Computed values

Ga2Ag9Mg (No. 123) / r²SCAN / ħω_p: 6.98 eV / rms electron group velocity at E_F: 10.5 ×10⁵ m/s / ρλ: 11.2 ×10⁻¹⁶ Ω m² / smallest intraband plasma frequency: 6.29 eV / maximum plasma frequency: 7.30 eV / best-axis ρλ: 10.3 ×10⁻¹⁶ Ω m²
BaSe2 (C2/c), Cl on Se's site, in the growth that favours it most / r²SCAN+rVV10 with HSE06 band edges / energy of formation for net charge +1 with the electron chemical potential at the VBM: 0.24 eV / energy of formation for net charge -1 with the electron chemical potential at the VBM: 1.48 eV
PrNaO2 (No. 141), Mg replacing Na, optimal growth conditions for forming the defect / r²SCAN with HSE06 band edges (remark: further charges may be stable) / energy of formation for net charge +1 with the electron chemical potential at the VBM: -2.40 eV / energy of formation for net charge -1 with the electron chemical potential at the VBM: 7.42 eV
NbRbCl6 (No. 148) / r²SCAN+rVV10 / effective mass of holes in the a–b plane: 4.5 m0 / m*_h,∥c: 8.1 m0
W2La5O12 (No. 12) / r²SCAN+U / average volume per atom: 15.4 Å^3/atom
Sr6HoScB6O18 (No. 148) / r²SCAN / bulk modulus B: 80 GPa
cerium(IV) orthosilicate (No. 141), Nb replacing Ce / r²SCAN with HSE06 band edges (remark: further charges may be stable) / FWHM at room temperature of the luminescence from hole capture by a centre of charge 0: 0.49 eV
Ca3PtAl3Si2 (P-62m) / r²SCAN / D(E_F) with spin-orbit interaction: 0.37 per eV per atom / E_coh with spin-orbit coupling: 4.21 eV/atom
non-crystalline Ge50Sn15Sb5Te30 / r²SCAN+rVV10 (remark: a learned potential made the glass; this method failed its lab check; its conductivities tend to be low) / thermal conductivity at room temperature from Allen-Feldman theory: 0.194 W/m·K / thermal diffusivity D at room temperature: 0.140 mm²/s
AlGa3P3Sb (No. 8) / HSE06 / average volume per atom: 22.3 Å^3/atom
In3CuSe5(100) surface (No. 1) / r²SCAN+rVV10 / γ_surf: 0.60 J m-2
LaAu2S4O16 (No. 12), for T = 600 K / r²SCAN / lattice thermal conductivity (κ_l) along [100]: 0.87 W/m·K / lattice thermal conductivity κ_l in the b direction: 1.7 W/m·K / LTC along the c-axis: 0.82 W/m·K
Ge2SO12Se3 (No. 148) / r²SCAN+rVV10 / bulk modulus B: 70 GPa
Ni3Ba2NaO6 (No. 12) / r²SCAN+U / Bader partial charge averaged over Na sites: 0.86 e / Bader partial charge averaged over Ba sites: 1.61 e / Bader partial charge averaged over Ni sites: 0.99 e / Bader partial charge averaged over O sites: -1.17 e
CuYCaTe3 (No. 11) / r²SCAN+rVV10 / hole effective mass along [010]: 0.23 m0 / m*_h (22° off [101]): 2.3 m0 / m*_h (13° off [10−1]): 7.3 m0
LiBiP2Se6 (R-3) / r²SCAN+rVV10 / Li-site V_zz: -0.015 ×10²¹ V/m² / quadrupole asymmetry parameter for lithium: 0.00 / magnitude of C_Q(Li): 0.014 MHz / highest NQR transition frequency for Li: 0.007 MHz / Bi-site V_zz: 2.58 ×10²¹ V/m² / quadrupole asymmetry parameter for bismuth: 0.00
CaCu2Cl4 (No. 111) / LDA / calculated lowest direct band-gap energy E_dir: 1.775 eV
Mg2Si2GeO8 (No. 5) / r²SCAN / electron band mass: 0.44 m0
Pt7Sc4Si2 (No. 55) / r²SCAN / calculated band-gap energy: 0.00 eV
Fm-3m nickel(111) with a P63/mmc tantalum disulfide (0001) overlayer / r²SCAN+rVV10 / ideal work of separation: 2.07 J m-2 / minimum interfacial distance: 2.12 Å / contact potential: 1.09 eV
Ni2CoMo (No. 123) / GGA-PBEsol / calculated band-gap energy: 0.00 eV
Re2IrRhCu2S8 (No. 121) / HSE06 / magnetization M: 0.00 μB/atom
RuBa2LiO6(110) surface (No. 225), 8.5 Å thick / optB88-vdW / DOS within ~0.2 eV of E_F: 0.504 states/eV per atom / spin polarization near the Fermi level: 49.80 % / largest local magnetic moment (spin contribution): 0.908 μ_B
Fe4Ti5Sb4 (No. 160) / r²SCAN / formation energy from the elements: -0.30 eV/atom